Calculated properties

* Pd5AuZn4 (P4/mmm): r2SCAN meta-GGA (remark: metallic, and in good metals electrons carry most of the heat) Pugh's ratio B/G 3.06, longitudinal sound velocity 4.51 km/s, shear wave velocity 2.15 km/s, average sound velocity 2.42 km/s, T_D 296 K, minimum lattice thermal conductivity 0.83 W/m-K
* Zr4RhPd (P4/mmm): r2SCAN meta-GGA (remark: metallic, and in good metals electrons carry most of the heat) Pugh's ratio B/G 2.77, longitudinal sound velocity 4.96 km/s, shear wave velocity 2.45 km/s, average sound velocity 2.75 km/s, T_D 303 K, minimum lattice thermal conductivity 0.75 W/m-K
* Sr2Co4GaSi3 (P4mm): r2SCAN meta-GGA (remark: metallic, and in good metals electrons carry most of the heat) Pugh's ratio B/G 1.30, longitudinal sound velocity 5.35 km/s, shear wave velocity 3.30 km/s, average sound velocity 3.64 km/s, T_D 423 K, minimum lattice thermal conductivity 1.0 W/m-K
* Pt6SnSb (P4/mmm): r2SCAN meta-GGA (remark: metallic, and in good metals electrons carry most of the heat) Pugh's ratio B/G 4.79, longitudinal sound velocity 3.91 km/s, shear wave velocity 1.58 km/s, average sound velocity 1.79 km/s, T_D 209 K, minimum lattice thermal conductivity 0.61 W/m-K
* YNi2Si3 (I4/mmm): r2SCAN meta-GGA (remark: metallic, and in good metals electrons carry most of the heat) Pugh's ratio B/G 1.73, longitudinal sound velocity 6.82 km/s, shear wave velocity 3.90 km/s, average sound velocity 4.33 km/s, T_D 523 K, minimum lattice thermal conductivity 1.3 W/m-K
* Co4InGe6 (I-42m): r2SCAN meta-GGA (remark: metallic, and in good metals electrons carry most of the heat) Pugh's ratio B/G 2.02, longitudinal sound velocity 5.39 km/s, shear wave velocity 2.94 km/s, average sound velocity 3.28 km/s, T_D 397 K, minimum lattice thermal conductivity 1.0 W/m-K
* Ca4Ni3Cu (Pmm2): r2SCAN meta-GGA (remark: metallic, and in good metals electrons carry most of the heat) Pugh's ratio B/G 1.97, longitudinal sound velocity 4.47 km/s, shear wave velocity 2.46 km/s, average sound velocity 2.74 km/s, T_D 290 K, minimum lattice thermal conductivity 0.66 W/m-K
* Ca2BiMnO6 (P2_1/m): r2SCAN+U Pugh's ratio B/G 2.07, longitudinal sound velocity 6.13 km/s, shear wave velocity 3.32 km/s, average sound velocity 3.71 km/s, T_D 475 K, minimum lattice thermal conductivity 1.3 W/m-K
* AgMg2AlS4 (I-42m): r2SCAN meta-GGA Pugh's ratio B/G 3.01, longitudinal sound velocity 5.60 km/s, shear wave velocity 2.69 km/s, average sound velocity 3.02 km/s, T_D 321 K, minimum lattice thermal conductivity 0.78 W/m-K
* Ta3Mo2Fe (P4/mmm): r2SCAN meta-GGA (remark: metallic, and in good metals electrons carry most of the heat) Pugh's ratio B/G 2.73, longitudinal sound velocity 4.94 km/s, shear wave velocity 2.45 km/s, average sound velocity 2.75 km/s, T_D 326 K, minimum lattice thermal conductivity 0.86 W/m-K
* C28H32N6 (P-1): r2SCAN+rVV10 Pugh's ratio B/G 2.31, longitudinal sound velocity 3.73 km/s, shear wave velocity 1.96 km/s, average sound velocity 2.19 km/s, T_D 313 K, minimum lattice thermal conductivity 0.98 W/m-K
* Cs2Mg(H2P2O7)2·2H2O (P-1): r2SCAN meta-GGA Pugh's ratio B/G 1.93, longitudinal sound velocity 3.79 km/s, shear wave velocity 2.10 km/s, average sound velocity 2.34 km/s, T_D 300 K, minimum lattice thermal conductivity 0.82 W/m-K
* Ag3InF8 (P1): r2SCAN meta-GGA Pugh's ratio B/G 3.60, longitudinal sound velocity 3.07 km/s, shear wave velocity 1.38 km/s, average sound velocity 1.56 km/s, T_D 180 K, minimum lattice thermal conductivity 0.49 W/m-K
* indium(III) fluoride (Pm-3m): r2SCAN meta-GGA Pugh's ratio B/G 2.61, longitudinal sound velocity 6.03 km/s, shear wave velocity 3.04 km/s, average sound velocity 3.41 km/s, T_D 389 K, minimum lattice thermal conductivity 0.99 W/m-K
* MgZr2Rh2 (P4/mbm): r2SCAN meta-GGA (remark: metallic, and in good metals electrons carry most of the heat) Pugh's ratio B/G 3.48, longitudinal sound velocity 5.06 km/s, shear wave velocity 2.31 km/s, average sound velocity 2.60 km/s, T_D 292 K, minimum lattice thermal conductivity 0.76 W/m-K
* lithium orthogermanate (Cmcm): r2SCAN meta-GGA Pugh's ratio B/G 1.69, longitudinal sound velocity 7.14 km/s, shear wave velocity 4.11 km/s, average sound velocity 4.56 km/s, T_D 641 K, minimum lattice thermal conductivity 1.9 W/m-K